Calculated properties

## intermetallic V5CrRu6 (Cmmm, No. 65), Mössbauer signal from 99Ru nuclei
r2SCAN results
mean isomer shift against Ru metal: 0.06 mm/s

## barium manganese ruthenium oxide (BaMn2Ru4O11) (C2/c, No. 15), Mössbauer signal from 99Ru nuclei
r2SCAN results
mean isomer shift against Ru metal: -0.41 mm/s